- hexagonal CuFeRh2O5 (space group P-6m2, hexagonal): r2SCAN+U+rVV10 unit-cell volume (9 atoms) 101.1 Å³, volume per atom 11.23 Å³
- A15 Cr3Pt (space group Pm-3n): optB86b-vdW conventional cell volume 99.63 Å³, number of atoms in the cell 8
- monoclinic Ni2Rh2IrPt2 (space group C2/m, monoclinic): DFT (r2SCAN) volume of the unit cell (14 atoms) 189.8 Å³
- monoclinic RbSnS4 (space group P2_1/c, monoclinic): r2SCAN+rVV10 cell volume 1342 Å³, number of formula units Z 8
- monoclinic TaW (space group P2_1/m, monoclinic): TM cell volume 66.94 Å³, number of formula units Z 2
- monoclinic RbAgO2 (space group C2/c, monoclinic): DFT (r2SCAN) unit-cell volume (16 atoms) 350.5 Å³
- Ti9O17 (space group P-1): DFT (r2SCAN) cell volume V (Z = 2) 545.1 Å³, volume per atom 10.48 Å³
- Cu2ZnSiS4 (space group Pmn21): r2SCANh volume of the unit cell 287.5 Å³, number of atoms in the cell 16, volume per atom 17.97 Å³